Ni2Cu5Ga (Pbam); r²SCAN; average volume of nickel atoms by Bader partitioning: 11.6 Å^3; average volume of copper atoms by Bader partitioning: 11.3 Å^3; average volume of gallium atoms by Bader partitioning: 11.8 Å^3
MnPd₄PtAs (P4/mmm); r²SCAN; Mn 3d orbital occupancy per atom: 5.4; occupied Mn 3d band center relative to the Fermi level: -2.89 eV; Pd 4d orbital occupancy per atom: 9.2; occupied Pd 4d band center relative to the Fermi level: -2.99 eV; Pt 5d orbital occupancy per atom: 9.2; occupied Pt 5d band center relative to the Fermi level: -2.74 eV
AgTiF₆ (P1̄); r²SCAN; elastic stiffness C11: 45.2 GPa; elastic stiffness C12: -1.7 GPa; elastic stiffness C13: 19.8 GPa; elastic stiffness C22: 33.4 GPa; elastic stiffness C23: 17.6 GPa; elastic stiffness C33: 56.3 GPa
(510)-oriented Hf₅N₂ surface (C2/c); r²SCAN; specific surface energy: 2.07 J/m2
arsenic(III) telluride (P2₁/c), temperature: 300; Boltzmann equation in r2SCAN+rVV10; average lattice thermal conductivity at 300 K from the Boltzmann transport equation with r2SCAN: 1.14 W/(m K); minimum principal component of κph(300 K) from the BTE at the r²SCAN level: 0.51 W/(m K); ratio of maximum to minimum directional lattice thermal conductivity at 300 K from the Boltzmann transport equation with the r2SCAN functional: 3.39; ⟨Γ/ω⟩ (phonon BTE, r2SCAN, 300 K): 1.25 %; proportion of κL due to wave-like phonon tunnelling at 300 K (Boltzmann equation, r2SCAN): 5.79 % [lab value: As2Te3 (C2/m): thermal conductivity = 2.5 W/(m K) (298 K)]
C₁₇H₁₆N₂S₃ (P1̄); r2SCAN+rVV10; calculated Eg: 3.02 eV
Au3SbS3 (R3c), temperature: 600, bands: hse06, carriers: electrons, doping: 19; perturbation theory (r2SCAN); AMSET input high-frequency relative permittivity: 10.9
SrLaGe₄ (I4̄m2); r²SCAN; intrinsic resistivity at 300 K: 84.7 μΩ·cm
Pm-3m LaB6(111) on Fm-3m SrCl2(111); r2SCAN+rVV10; minimum distance across the interface d_min: 3.16 Å; dipole potential step across the interface: 0.0764 eV
chalcopyrite copper gallium telluride (I4̄2d); HSE06; calculated minimum direct energy gap: 1.317 eV [lab value: band gap = 1.24 eV (chalcopyrite)]
Hf₃ZrN₃ (I4̄3m); r²SCAN; average volume of hafnium atoms by Bader partitioning: 13.5 Å^3; average volume of zirconium atoms by Bader partitioning: 16.7 Å^3; average volume of nitrogen atoms by Bader partitioning: 12.1 Å^3
scandium polonide (R3̄m); r²SCAN; root-mean-square band velocity at EF: 3.38 10⁵ m/s; plasma frequency for light polarized along a: 2.59 eV; plasma energy along the b direction: 2.59 eV; plasma frequency along the c axis: 3.68 eV
cubic MgO (100) on a cubic C (100) substrate, fit 3; r2SCAN+rVV10; minimum distance across the interface d_min: 1.46 Å
Ba₂Ag₂TeSF₂ (P4mm); HSE06; calculated Eg^dir: 2.25 eV; calculated Eg (with SOC): 2.07 eV; calculated SOC-corrected minimum direct gap: 2.07 eV
copper ultraphosphate (P1̄); r²SCAN; elastic shear modulus: 28.8 GPa; Young modulus: 67.4 GPa; Poisson's ratio σ: 0.17; D_calc: 3.06 g cm⁻³; K: 32.9 GPa; elastic anisotropy (universal index): 0.86
Cd4ZnS5 (R3m); r²SCAN; powder SHG coefficient: 12.5 pm/V; largest nonlinear optical coefficient d with fundamental and second harmonic polarised in the same direction: 20.2 pm/V; Miller's delta: 0.137 pm/V
Ca₃Te₂S (P3̄m1), n-type conduction; HSE06 + SOC; maximum power factor divided by relaxation time at 300 K: 10 ×10¹⁰ W/(m K² s); maximum power factor divided by relaxation time at 600 K: 28 ×10¹⁰ W/(m K² s); maximum power factor divided by relaxation time at 900 K: 51 ×10¹⁰ W/(m K² s)
ErP (Fm-3m); HSE06; 300 K conductivity-to-relaxation-time ratio (undoped): 66 ×10¹⁸ per Ω m s; 600 K conductivity-to-relaxation-time ratio (undoped): 68 ×10¹⁸ per Ω m s; 900 K conductivity-to-relaxation-time ratio (undoped): 71 ×10¹⁸ per Ω m s
Y₄Ru₃Pd (P4/mmm); r²SCAN; volume per atom: 19.9 Å^3/atom
Hf₀.₅₅Sc₀.₂₅Al₀.₂O₀.₇₁N₀.₇₁ glass; r2SCAN+rVV10 (remark: a learned potential made the glass; this method failed its lab check; its conductivities tend to be low); Allen–Feldman thermal conductivity κAF at T = 100 K: 0.369 W/(m K); Allen–Feldman thermal conductivity κAF at T = 150 K: 0.517 W/(m K); Allen–Feldman thermal conductivity κAF at T = 200 K: 0.634 W/(m K); Allen–Feldman thermal conductivity κAF at T = 250 K: 0.722 W/(m K); Allen–Feldman thermal conductivity κAF at T = 400 K: 0.868 W/(m K); Allen–Feldman thermal conductivity κAF at T = 500 K: 0.914 W/(m K)
Mg6IrAu5 (Cmmm); r²SCAN; volume-normalized absorption cross section of a small nanosphere in water (400–700 nm): 13 μm²/μm³; volume-normalized absorption cross section of a small nanosphere in water (700–1350 nm): 2.7 μm²/μm³
SnNb2O6 (C2/c); r²SCAN; frequency of the lowest Γ-point optical mode (negative values denote imaginary frequencies): 49.26 cm⁻¹; average high-frequency dielectric constant: 6.223; long-wavelength refractive index n∞ averaged over polarisation directions: 2.494
SrFeRhO₆ (P312); r2SCAN+U and HSE06; εs: 16.5
ZrV₄B₂ (Cmmm); r²SCAN; ⟨ε2^inter⟩ (800–2500 nm): 51